Simulation summary

DFT-r2SCAN predicts that tetragonal SrMgPd₂Zn (I4̄m2, #119) has a cell volume V (10 atoms) of 207.5 Å³.